Computed values

HSE06 run on orthorhombic RaAg2SnS4 (space group No. 23) finished: theoretical band gap = 1.4 eV
MACE-MPA-0 (machine-learned potential) run on tetragonal Ga2S2Te (space group No. 109), +0.75% biaxial strain in the (110) plane finished: energy relative to the unstrained cell = 0.487 meV/atom, mean in-plane stress, positive in tension = 0.372 GPa
r2SCAN run on rhombohedral La8Co3 (space group No. 148) finished: states at the Fermi level per eV per atom of its element (La 5d) = 0.85, states at the Fermi level per eV per atom of its element (La 4f) = 0.086, states at the Fermi level per eV per atom of its element (Co 3d) = 0.42
HSE06 run on monoclinic BiInAl2S6 (space group No. 15) finished: theoretical least direct gap = 2.59 eV, theoretical band gap with spin-orbit coupling = 2.10 eV, theoretical least direct gap with spin-orbit coupling = 2.41 eV
MACE-MPA-0 (machine-learned potential) run on orthorhombic calcium gallate (space group No. 63) finished: bulk modulus = 159 GPa
HSE06 run on GaP2O6F (space group C2/c) finished: theoretical band gap = 6.9 eV
r2SCAN run on Ca3V4O13 (space group C2/c), no spin finished: volume = 14 Å³/atom
r2SCAN run on tetragonal Hf2Pt2Cu2InAl (space group No. 115) (remark: metallic, and in good metals electrons carry most of the heat) finished: bulk over shear modulus = 4.15, longitudinal sound speed = 4.14 km/s, transverse sound speed = 1.77 km/s, mean sound speed = 2.00 km/s, Debye temperature = 235 K, minimum lattice thermal conductivity = 0.67 W/(m K)
PBEsol+DMFT run on hexagonal vanadium monoselenide (space group No. 194) (remark: not the ground state) finished: largest lasting moment of a d shell in the paramagnet = 2.949 μB, largest instantaneous moment of a d shell = 3.098 μB
r2SCAN run on BaSr(SeO4)2 (space group R-3) finished: elastic constant (C11) = 75.4 GPa, elastic constant (C12) = 39.4 GPa, elastic constant (C13) = 34.6 GPa, elastic constant (C33) = 50.6 GPa, elastic constant (C44) = 32.6 GPa, elastic constant (C14) = 11.0 GPa
r2SCAN run on pyrochlore Tm2Ru2O7 finished: bulk modulus = 218 GPa
r2SCAN with spin–orbit coupling run on LiAg3O2 (space group Ibam) (remark: The undoped crystal's own electrons and holes change the coefficient by 10 μV/K or more up to 10¹⁸ per cm³ at 900 K, and the second set's often at heavier doping and lower temperature too. Those values hang on the gap, and on giving electrons and holes the same relaxation time. r2SCAN usually makes a gap too narrow. HSE06 gives these bands a gap of 1.83 eV) finished: undoped Seebeck coefficient (600 K) = -11 μV/K, undoped Seebeck coefficient (900 K) = -142 μV/K
r2SCAN+rVV10 run on amorphous Al22.5La19.2O50.2N8.2 (remark: a learned potential made the glass) finished: density = 4.86 g/cm³
SCAN0 run on rhombohedral Sc6WO12 (space group No. 148), +2% uniaxial strain along [1-100], other dimensions held finished: theoretical smallest direct gap = 5.824 eV
r2SCAN run on triclinic La2MoO4(SeO3)2 (space group No. 2) finished: bulk modulus = 64 GPa
r2SCAN run on amorphous Mo58Ti16P14Nb12 (remark: a learned potential made the glass) finished: density = 8.25 g/cm³